Computed values

When monoclinic VP₂O₇ (P2₁) (at 300 kelvin) is calculated with r2SCAN+U, the lattice thermal conductivity within one 100 nm grain (a) is 3.6 W/(m K), the lattice thermal conductivity within one 100 nm grain (b) is 2.2 W/(m K) and the lattice thermal conductivity within one 100 nm grain (c) is 2.7 W/(m K).
When monoclinic CsPaSe₂ (P2₁/m) is calculated with r2SCAN+rVV10, the formation energy is -1.50 eV per atom.
We ran r²SCAN on Li4Hf2TiS6 (P21/m) and found that its density is 4.84 g/cm³, its energy above competing phases is 131 meV/atom, its cohesive energy is 4.72 eV/atom and its states at Fermi level is 0.20 per eV per atom.
We ran r²SCAN on tetragonal Ti₃Fe₄Al (P4/mmm) and found that its field gradient Vzz (Al) is -1.18 ×10²¹ V/m², its field gradient's asymmetry (Al) is 0.00, its quadrupole coupling size (Al) is 4.17 MHz and its highest NQR line (Al) is 1.25 MHz.
We ran GGA-PBEsol on Cs2AgAuTe2 (P-6m2) (-0.5% uniaxial strain along [0001]) (remark: without LO-TO splitting) and found that its highest zone-center phonon is 145 cm⁻¹.
We ran r²SCAN on monoclinic ordered Cd₀.₅Zn₀.₅S (Cm) and found that its isochoric specific heat at 298 K is 0.378 J/(g K).
We ran r²SCAN on amorphous Si88Ta12 oxide (remark: a learned potential made the glass) and found that its formation energy is -2.923 eV/atom.
We ran HSE on SnNbMoO6 (P42nm) and found that its calculated least direct gap is 1.69 eV.